Computed values

According to hybrid DFT (HSE06), ThPbO<sub>3</sub> (P4/nmm, no. 129) has a net spin moment of 0.00 μ_B/atom.

According to r²SCAN+U, VMnCuO<sub>4</sub> (Cmcm, no. 63) has a net spin moment of 0.00 μ_B/atom.

At the DFT (r2SCAN) level, BeP2O6 (P43212) shows a net spin moment of 0.00 μ_B/atom.

At the DFT (r2SCAN) level, barium hexafluorohafnate (Fm-3m, no. 225) shows a net spin moment of 0.00 μ_B/atom.

At the r²SCAN+rVV10 level, Sr4PtSe3 (Pm-3m) shows a net spin moment of 0.00 μ_B/atom.

According to optB86b-vdW, Pd<sub>2</sub>KSe<sub>3</sub> (P-3m1, no. 164) has a net spin moment of 0.00 μ_B/atom.

According to DFT (r2SCAN), Sr2OI2 (Ibam) has a net spin moment of 0.00 μ_B/atom.

According to DFT-PBE, TaGdEu<sub>2</sub>O<sub>6</sub> (P2<sub>1</sub>/c, no. 14) has a net spin moment of 0.70 μ_B/atom.

According to r²SCAN+rVV10, Sn<sub>2</sub>Al<sub>2</sub>Na<sub>3</sub>Sb (Cmcm, no. 63) has a net spin moment of 0.00 μ_B/atom.

According to DFT (r2SCAN), CaP3 (P-1) has a net spin moment of 0.00 μ_B/atom.

At the DFT (r2SCAN) level, MnLi<sub>2</sub>S<sub>2</sub> (P-3m1, no. 164) shows a net spin moment of 0.00 μ_B/atom.

According to r²SCAN+rVV10, Hf<sub>2</sub>PbSrO<sub>6</sub> (R3, no. 146) has a net spin moment of 0.00 μ_B/atom.

According to DFT (r2SCAN), γ-lithium boron nitride has a net spin moment of 0.00 μ_B/atom.

According to DFT-PBE, Mn<sub>6</sub>LuGe<sub>6</sub> (P6/mmm, no. 191) has a net spin moment of 0.00 μ_B/atom.

At the DFT (r2SCAN) level, AlHg<sub>2</sub>Mg<sub>2</sub> (P3, no. 143) shows a net spin moment of 0.00 μ_B/atom.

At the DFT (r2SCAN) level, tetragonal Ti<sub>2</sub>BiKO<sub>6</sub> (P4mm, no. 99) shows a net spin moment of 0.00 μ_B/atom.

According to DFT (r2SCAN), Pd<sub>2</sub>RhH<sub>5</sub> (I-4m2, no. 119) has a net spin moment of 0.00 μ_B/atom.

According to r²SCAN+U, V<sub>3</sub>O<sub>4</sub> (P-1, no. 2) has a net spin moment of 0.00 μ_B/atom.

At the rev-vdW-DF2 level, GeBrCl (P4mm) shows a net spin moment of 0.00 μ_B/atom.

At the DFT (r2SCAN) level, Er<sub>7</sub>P<sub>2</sub>Se<sub>6</sub> (Fm-3m, no. 225) (remark: 4f moments left out) shows a net spin moment of 0.00 μ_B/atom.

At the DFT (r2SCAN) level, PdSrGe<sub>3</sub> (I4mm, no. 107) shows a net spin moment of 0.00 μ_B/atom.

According to DFT (r2SCAN), LuAl2Si2 (P-3m1) has a net spin moment of 0.00 μ_B/atom.

At the DFT (r2SCAN) level, MgCa<sub>4</sub>O<sub>5</sub> (R-3m, no. 166) shows a net spin moment of 0.00 μ_B/atom.

According to DFT-PBE, Li4As2O7 (C2) has a net spin moment of 0.00 μ_B/atom.

According to r²SCAN+rVV10, Zn<sub>4</sub>CuTe<sub>4</sub>Br (Cm, no. 8) has a net spin moment of 0.00 μ_B/atom.

At the DFT (r2SCAN) level, LaMo4C4 (I4/m) shows a net spin moment of 0.00 μ_B/atom.

At the DFT (r2SCAN) level, Pb<sub>3</sub>CdRh<sub>2</sub>Th<sub>3</sub> (P6<sub>3</sub>mc, no. 186) shows a net spin moment of 0.00 μ_B/atom.

According to r²SCAN+rVV10, InBiSe<sub>2</sub> (R-3m, no. 166) has a net spin moment of 0.00 μ_B/atom.

At the hybrid DFT (HSE06) level, lanthanum lutetium oxide (P3m1, no. 156) shows a net spin moment of 0.00 μ_B/atom.

At the DFT (r2SCAN) level, Pd<sub>6</sub>As (P4/mmm, no. 123) shows a net spin moment of 0.00 μ_B/atom.

At the DFT (r2SCAN) level, CuBaP (P6<sub>3</sub>/mmc, no. 194) shows a net spin moment of 0.00 μ_B/atom.

According to r²SCANh, barium calcium tungstate (I4/m, no. 87) has a net spin moment of 0.00 μ_B/atom.